{"compound": "tetragonal Rb2WSCl5", "space_group": "I4mm, #107", "method": "r²SCAN+U+rVV10", "ΔH_f [eV atom⁻¹]": -1.52}